First-principles data

r2SCAN+U predicts that Na₂CaVO₉P₂ (Pnma, no. 62) has an isochoric specific heat at 298 K of 0.754 J/(g K).
r2SCAN meta-GGA gives VSbO5 (C2/c) an isochoric specific heat at 298 K of 0.492 J/(g K).
r2SCAN meta-GGA gives SrGe(PO4)2 (C2/c) an isochoric specific heat at 298 K of 0.551 J/(g K).
r2SCAN meta-GGA gives paralstonite Ba₀.₅Ca₀.₅CO₃ an isochoric specific heat at 298 K of 0.546 J/(g K).
r2SCAN+rVV10 predicts that BaLaCuTe3 (Pnma) has an isochoric specific heat at 298 K of 0.203 J/(g K).
r2SCAN+rVV10 gives 2H-PbI₂ an isochoric specific heat at 298 K of 0.161 J/(g K).
r2SCAN meta-GGA gives GaReSi (P4/nmm, no. 129) an isochoric specific heat at 298 K of 0.234 J/(g K).
r2SCAN+rVV10 gives diaboleite (Pb₂CuO₄H₄Cl₂) an isochoric specific heat at 298 K of 0.367 J/(g K).